crystal	space group	system	functional	result
Er2 Rh3 Si1	R-3m	(0001) face, terminated by a half-occupied layer of Si, with Er beneath	DFT (r2SCAN)	outward displacement of the outermost Si atoms relative to the slab centre -0.17 Å
B6 O12 Se1 Zn4	I-43m	(100) face, terminated by a half-occupied layer of B, with 2 Zn beneath	DFT (r2SCAN)	outward displacement of the outermost B atoms relative to the slab centre 0.43 Å
LaAsTe	Pnma	(101) surface, ending in LaTe over Te	r²SCAN+rVV10	outward displacement of the outermost La atoms relative to the slab centre -0.28 Å; outward displacement of the outermost Te atoms relative to the slab centre 0.10 Å
Ge2 Ni2 Pr1	I4/mmm	(103) face, Ni-terminated, with Ge beneath	DFT (r2SCAN)	outward displacement of the outermost Ni atoms relative to the slab centre -0.44 Å
Mn2 Na3 O6 Sb1	C2/m	(131) face, O-terminated, with Na<sub>3</sub>Mn<sub>2</sub>SbO<sub>4</sub> beneath	r²SCAN+U	outward displacement of the outermost O atoms relative to the slab centre -0.13 Å
Ga2 O7 Si2	P2<sub>1</sub>/c	(100) face, O-terminated, with Ga, O and Si beneath	DFT (r2SCAN)	outward displacement of the outermost O atoms relative to the slab centre 0.16 Å
Au1 Si3 Sr1	I4mm	(100) face, Au1 Si3 Sr1-terminated, with Au1 Si3 Sr1 beneath	DFT (r2SCAN)	outward displacement of the outermost Sr atoms relative to the slab centre -0.06 Å; outward displacement of the outermost Au atoms relative to the slab centre -0.28 Å
Hf2Co3Si4	Pbcn	(100) surface, ending in half a plane of Co over Si	DFT (r2SCAN)	outward displacement of the outermost Co atoms relative to the slab centre -0.23 Å
Al2 Bi1 Ga1 O6	C2/c	(110) face, O-terminated, with Bi beneath	DFT (r2SCAN)	outward displacement of the outermost O atoms relative to the slab centre -0.07 Å
S1 Se5 Sr6	C2/m	(131) face, S1 Se5 Sr6-terminated, with S1 Se5 Sr6 beneath	r²SCAN+rVV10	outward displacement of the outermost Sr atoms relative to the slab centre -0.07 Å; outward displacement of the outermost Se atoms relative to the slab centre 0.04 Å; outward displacement of the outermost S atoms relative to the slab centre -0.07 Å
rhombohedral BaTiO3	R3m	(11-20) surface, ending in half a plane of O over BaTiO	DFT (r2SCAN)	outward displacement of the outermost O atoms relative to the slab centre -0.34 Å
Ag3 O1	P-31m	(0001) face, terminated by a half-occupied layer of O, with 3 Ag beneath	DFT (r2SCAN)	outward displacement of the outermost O atoms relative to the slab centre -0.29 Å